B2 AlY; hybrid DFT (HSE06); conventional cell volume (Z = 1) 46.59 Å³